## ErNd$_{2}$Cs$_{3}$Se$_{6}$ (space group C2/m)
r2SCAN+rVV10 results
first-neighbor distance r(Er–Se): 2.87 Å
first-neighbor distance r(Nd–Se): 2.97 Å
first-neighbor distance r(Cs–Se): 3.56 Å

## La$_{8}$CoRu$_{2}$ (space group C2/m, No. 12)
DFT-r2SCAN results
average Bader volume of La: 32.5 Å3
average Bader volume of Co: 26.5 Å3
average Bader volume of Ru: 32.4 Å3

## zinc silicon arsenide (110)/zinc tin phosphide (110)
r2SCAN+rVV10 results
remark: not checked against measurements
valence-band offset (film minus the substrate): 0.15 eV
conduction-band offset (film minus the substrate): 0.19 eV

## Na3PdCr2S6 (space group C2/m)
DFT-r2SCAN results
first-neighbor distance r(Pd–S): 2.39 Å
first-neighbor distance r(Cr–S): 2.41 Å
first-neighbor distance r(Na–S): 2.81 Å